Computed values

crystal  space group  functional  unit cell volume (12 atoms) [Å³]  volume per atom [Å³]
NbI5  P-1  r²SCAN-L  501.0  41.75